Calculated properties

[DFT (PBE)] GaB2As2Sb [P3m1]: unit cell volume = 112.0 Å³, number of formula units Z = 1
[r2SCAN meta-GGA] S₂Ta [P6₃/mmc]: unit cell volume (6 atoms) = 123.1 Å³, volume per atom = 20.51 Å³
[WC] NiAs-type PtSn [P63/mmc]: unit cell volume (4 atoms) = 81.40 Å³, volume per atom = 20.35 Å³
[PET-OMat-S (machine-learned potential)] AsIrTe [P2₁3]: unit cell volume = 243.2 Å³, number of formula units Z = 4
[r2SCAN meta-GGA] LaNiSi [I4₁md]: unit cell volume = 244.7 Å³, number of atoms in the cell = 12
[PET-OMAD-S (machine-learned potential)] Ge2Sb2Se5 [Cm]: unit cell volume = 453.1 Å³, number of formula units Z = 2, volume per atom = 25.17 Å³
[r2SCAN+U+rVV10] NiW2O7 [P-1]: unit cell volume = 896.8 Å³, number of formula units Z = 8
[Stillinger-Weber (force field)] Cd₆S₅Se [Cm]: unit cell volume (Z = 2) = 607.0 Å³
[DFT (PBE)] RuTaZn₂ [Fm3̄m]: unit cell volume (Z = 4) = 234.3 Å³, volume per atom = 14.64 Å³
[r2SCAN+rVV10] Cu3MgS4 [P-4m2]: unit cell volume = 146.5 Å³, number of atoms in the cell = 8
[DFT (PBEsol)] Ag₂LaMgZn₂ [P3̄m1]: unit cell volume = 121.4 Å³, number of formula units Z = 1
[r2SCAN meta-GGA] Ba₂OS [Pnma]: unit cell volume = 441.6 Å³, number of formula units Z = 4
[HSE06 hybrid DFT] GeLi₂O₄Zn [Pc]: unit cell volume = 173.9 Å³, number of formula units Z = 2
[r2SCAN meta-GGA] Ba₅O₂₁Y₈Zn₄ [I4/m]: unit cell volume = 1081 Å³, number of formula units Z = 2
[Stillinger-Weber (force field)] HgZn3Se4 [P3m1]: unit cell volume = 192.1 Å³, number of formula units Z = 1
[r2SCAN meta-GGA] Ag₂Ba₅ [C2/c]: unit cell volume = 1347 Å³, number of formula units Z = 4